Computed values

Within EAM (force field), tetragonal Au<sub>2</sub>Cu (I4/mmm) is found to have a cell volume V of 89.36 Å³, a number of atoms in the cell of 6 and a volume per atom of 14.89 Å³.